Simulation summary

With r²SCAN, we obtain for MgNbRu2 [P4/mmm] a 4d-projected local density of states at the Fermi level per eV per niobium atom of 0.35 and a 4d-projected local density of states at the Fermi level per eV per ruthenium atom of 0.71.
Calculations on a W-on-Hf substitution neighboring a H interstitial defect (W$_{Hf}$–H$_{i}$) in HfZrO$_{4}$ [Pc] (ordered alloy) with r²SCAN yield a transition level ε(3+/2+) measured from the VBM of 2.30 eV, a transition level ε(2+/+) measured from the VBM of 2.56 eV, a transition level ε(+/0) measured from the VBM of 2.87 eV, a transition level ε(0/−) measured from the VBM of 3.43 eV and a transition level ε(−/2−) measured from the VBM of 3.77 eV.
Calculations on Ti$_{3}$Ni$_{4}$Bi$_{2}$Sb$_{2}$ [I$\bar{4}$2m] (300 K) with r²SCAN yield a median free path ℓ of the phonons that carry heat of 110 nm, a median group velocity of heat-carrying phonons of 2.5 km s⁻¹ and a median phonon lifetime (heat-carrying modes) of 45 ps.
With r²SCAN, we obtain for the 121Sb Mössbauer effect in Zn$_{7}$Sb$_{2}$O$_{12}$ [C2/c] a δ$_{IS}$ (Sb, rel. to InSb) of 7.48 mm/s, a Sb Mössbauer quadrupole coupling constant e²qQ of 2.60 mm/s, a Sb-site V$_{zz}$ of -5.93 ×10²¹ V/m² and an EFG asymmetry (Sb) of 0.28.
Calculations on the neutral Ir self-interstitial (Ir$_{i}$) in Y$_{2}$IrRh$_{3}$Ge$_{4}$ [P$\bar{4}$m2] (30 atoms per supercell, pure elements as reference) with PET-OMAD-S (machine-learned potential) yield a formation energy E$_{f}$ of 2.50 eV.
Calculations on CsNbB$_{2}$O$_{6}$ [Pmn2$_{1}$] with r²SCAN yield an elastic constant C$_{44}$ of 7.2 GPa, an elastic constant C$_{55}$ of 86.3 GPa and an elastic constant C$_{66}$ of 10.2 GPa.
Calculations on RbBaTaS$_{4}$ [P2$_{1}$/m] with r2SCAN+rVV10 yield a 4p-projected electron count per Rb site in the occupied bands of 6.0, a mean energy of the filled rubidium 4p states measured from the valence band edge of -9.69 eV, a 5p-projected electron count per Ba site in the occupied bands of 6.0, a mean energy of the filled barium 5p states measured from the valence band edge of -11.75 eV, a 5d-projected electron count per Ta site in the occupied bands of 3.7 and a 3p-projected electron count per S site in the occupied bands of 4.8.
Calculations on electrons in covellite CuS [P63/mmc] with HSE06 with spin–orbit coupling yield a S (300 K, doping 1e+18 cm⁻³) of 4 μV/K, a S (300 K, doping 1e+19 cm⁻³) of 4 μV/K and a S (300 K, doping 1e+20 cm⁻³) of 5 μV/K.
Calculations on Sr4Ca3Zn [P4/mmm] with r²SCAN yield an incompressibility of 16 GPa.
With r²SCAN, we obtain for AgMgAsO$_{4}$ [I$\bar{4}$] (remark: signs depend on the cell's orientation) a second-order non-linear optical coefficient d14 of 0.63 pm/V and a second-order non-linear optical coefficient d31 of -0.49 pm/V.
With r2SCAN+rVV10, we obtain for the (001) surface of ZnIrB4C16N16 [C2/m] a surface energy of 0.23 J m⁻².
Calculations on V$_{6}$WMo$_{2}$ [Fmmm] with r²SCAN yield a ρλ figure of merit along the worst transport axis of 6.99 ×10⁻¹⁶ Ω m².
Calculations on a (110)-oriented surface of Y$_{11}$Ni$_{4}$In$_{9}$ [Cmmm] (outermost layer Y, subsurface YIn) with r²SCAN yield a work function of 3.14 eV.
Calculations on BaPdZn [P6$_{3}$/mmc] with r²SCAN yield a free-carrier plasma energy without interband screening of 4.14 eV, a smallest principal value of unscreened ħω_p of 3.39 eV, a lowest bulk plasmon energy of 6.20 eV, a quasi-static Q$_{LSPR}$ (−ε$_{1}$/ε$_{2}$) at 633 nm of 0.39, a solar absorptance at zero transmittance of 44 % and a daylight transmission at 10 nm thickness of 39 %.
Calculations on Hf$_{2}$TiSi$_{6}$ [C222] with r²SCAN yield a crystal density of 6.880 g/cc, a mean nearest-neighbour (NN) spacing of 2.613 Å, a length of lattice vector a of 4.842 Å, a unit-cell parameter b of 8.475 Å, a unit-cell parameter c of 6.744 Å and an average of the 10 shortest interatomic distances from the Ti site of 2.734 Å.
With r²SCAN, we obtain for CrRhPt4 [Fddd] a V/N of 14.7 Å3/atom.
Calculations on Ti3Si5Ge [C2] with HSE12 yield a V/N of 14.1 Å3/atom.
With r²SCAN, we obtain for CuGeON [Pmc2$_{1}$] (remark: signs depend on the cell's orientation) an electronic EO coefficient r$_{23}$^el of 0.77 pm/V, an electronic EO coefficient r$_{33}$^el of -1.24 pm/V, an electronic EO coefficient r$_{42}$^el of 0.67 pm/V, an electronic EO coefficient r$_{51}$^el of 0.33 pm/V and an electronic EO coefficient r$_{13}$^el of 0.30 pm/V.
Calculations on B2 PrMg (110) on a hexagonal GaN (11$\bar{2}$0) substrate with r2SCAN+rVV10 (remark: this method failed a lab check: work of separation) yield a work of separation (WoS) of 2.21 J m⁻².
Calculations on a C-on-O substitution (CO) in Sc$_{2}$WO$_{6}$ [P4$_{2}$/mnm] (on the 8j site with fractional coordinates 0.31, 0.31, 0.35) with r2SCAN with HSE06 band edges (remark: further charges may be stable) yield a zero-phonon line energy E$_{ZPL}$ for capture of a hole by the defect with charge -2 of 2.27 eV.
Calculations on FrAtCl2 [R-3m] with r2SCAN+rVV10 shifted to the HSE06 gap yield a refractive index extrapolated to infinite wavelength of 1.95, a clamped-ion dielectric permittivity ε(∞) of 3.79, a RI at 589 nm of 2.01, an optical birefringence (λ → ∞) of 0.524, a refractive-index anisotropy at 589 nm of 0.613 and an Abbe number of 19.
Calculations on MgZr$_{2}$O$_{5}$ [C2/c] with r²SCAN yield a shear elastic modulus of 63 GPa and an elastic modulus (E) of 167 GPa.
With r²SCAN, we obtain for CaAu5Al [I-4m2] an unsigned quadrupole coupling constant (QCC) of Al of 4.40 MHz and a maximum aluminum nuclear quadrupole resonance (NQR) frequency of 1.32 MHz.
Calculations on La on Hg's site in Cu2HgGeTe2Se2 [C2] (in the growth that favours it most) with r2SCAN+rVV10 with HSE06 band edges yield a formation energy E$_{f}$ of the defect with charge +1 for a Fermi level at the top of the valence band of 1.60 eV, a formation energy E$_{f}$ of the defect with charge 0 for a Fermi level at the top of the valence band of 2.02 eV and a formation energy E$_{f}$ of the defect with charge -1 for a Fermi level at the top of the valence band of 3.15 eV.
Calculations on RbMnO$_{4}$ [Pnma] with HSE06 yield a calculated bandgap of 3.35 eV.
Calculations on Na$_{2}$Ni(CO$_{3}$)(PO$_{4}$) [P1] with r2SCAN+U yield a formation energy from the elements of -1.92 eV atom⁻¹.
With r2SCAN+rVV10, we obtain for tetragonal Sr$_{2}$TiO$_{4}$ (001) on an orthorhombic Sb$_{2}$Se$_{3}$ (100) substrate a work of separation (WoS) of 0.330 J m⁻², a closest atomic contact across the interface of 3.01 Å and an interface dipole potential step ΔV of -0.652 eV.
With PET-OMat-S (machine-learned potential), we obtain for K$_{2}$Ca$_{2}$PAs [P4mm] a polycrystalline shear modulus in the Voigt-Reuss-Hill approximation of 10.66 GPa, a polycrystalline Young's modulus (Hill) of 27.62 GPa, a stiffness matrix element C11 of 45.45 GPa, a stiffness matrix element C12 of 4.52 GPa, a stiffness matrix element C13 of 16.25 GPa and a stiffness matrix element C33 of 37.98 GPa.
Calculations on a (10$\bar{1}$0)-oriented surface of NaAlPH [P6$_{3}$mc] with r²SCAN yield a surface energy of 0.83 J m⁻².
Calculations on tetragonal CuAl$_{2}$ (211) on a β-KBiS$_{2}$ (10$\bar{1}$4) substrate with r2SCAN+rVV10 yield a closest atomic contact across the interface of 2.31 Å.
Calculations on Ba$_{3}$MgGeN$_{4}$ [Pnna] (300 K) with r²SCAN yield a median free path ℓ of the phonons that carry heat of 19 nm, a median group velocity of heat-carrying phonons of 2.0 km s⁻¹ and a median phonon lifetime (heat-carrying modes) of 9.3 ps.
With r²SCAN, we obtain for ScRhAs [Pnma] an interband ε$_{2}$ at 3 eV of 15 and an interband ε$_{2}$ at 5 eV of 8.8.